First-principles data

DFT-r2SCAN run on AlCuRu (No. 164) finished: product of resistivity and electron mean free path along the c direction = 9.332 10⁻¹⁶ Ω m²
OFR2 run on MgLi (No. 187) finished: product of resistivity and electron mean free path along the c direction = 12.66 10⁻¹⁶ Ω m²
DFT-PBEsol run on RhNb4 (No. 166) finished: product of resistivity and electron mean free path along the c direction = 8.504 10⁻¹⁶ Ω m², Hill-averaged Poisson ratio = 0.341, polycrystalline P-wave velocity = 5.676 km/s, transverse elastic wave velocity in the polycrystal = 2.788 km/s, Debye temperature from elastic wave velocities = 365.1 K
DFT-r2SCAN run on GaLuY2N (No. 123) finished: product of resistivity and electron mean free path along the c direction = 22.53 10⁻¹⁶ Ω m²